Q: What does optB88-vdW give for KI in Fm-3m?
A: The volume of the conventional unit cell (Z = 4) is 345.5 Å³.

Q: What does hybrid DFT (HSE06) give for Nb₅Mo in Cmmm (remark: doubtful: it relaxed to a cell whose proportions differ from the given one's by over 8%)?
A: The volume of the conventional unit cell (Z = 2) is 208.4 Å³ and the volume per atom is 17.36 Å³.

Q: What does DFT (PBE) give for TbNi₃Sn₂ in P-62m?
A: The volume of the conventional unit cell is 317.2 Å³ and the number of atoms in the cell is 18.

Task: estimate the DFT (r2SCAN) result for Hf3Rh2Sn3 in P-62m.
Answer: volume of the conventional unit cell (8 atoms) 158.0 Å³

Task: estimate the DFT (r2SCAN) result for LaAlTa₂O₈ in C2.
Answer: volume of the conventional unit cell (24 atoms) 313.3 Å³

Q: What does hybrid DFT (HSE06) give for BaCu₂Al in R-3m?
A: The volume of the conventional unit cell (hexagonal axes, 12 atoms) is 282.9 Å³.

Q: What does DFT (r2SCAN) give for NaPd2P2 in I4/mmm?
A: The volume of the conventional unit cell is 162.0 Å³ and the number of atoms in the cell is 10.

Task: estimate the DFT (r2SCAN) result for ZnInGaSn in F-43m.
Answer: volume of the conventional unit cell 351.0 Å³, number of atoms in the cell 16 and volume per atom 21.94 Å³

Task: estimate the DFT (LDA) result for Ca₃Mg₂Al in P4/mmm.
Answer: volume of the conventional unit cell 161.8 Å³ and number of formula units Z 1

Task: estimate the DFT (r2SCAN) result for NaCd₄P₃ in R-3m.
Answer: volume of the conventional unit cell (hexagonal axes, Z = 3) 547.2 Å³

Task: estimate the r2SCAN+rVV10 result for CdBeTe₂ in Pmc2₁.
Answer: volume of the conventional unit cell (Z = 2) 223.7 Å³

Q: What does DFT (PBEsol) give for Zr₂C in R-3m?
A: The volume of the conventional unit cell (hexagonal axes) is 151.0 Å³, the number of formula units Z is 3 and the volume per atom is 16.78 Å³.